Computed values

r2SCAN+rVV10 run on LiYC2N4 (Pbcn, no. 60) finished: largest Brillouin figure n⁷p²/ρv = 748.1 10⁻⁹ m² s/kg, change of the mean refractive index with pressure = 10.70 10⁻³ per GPa, largest acousto-optic figure of merit for longitudinal sound = 6.80 10⁻¹⁵ s³/kg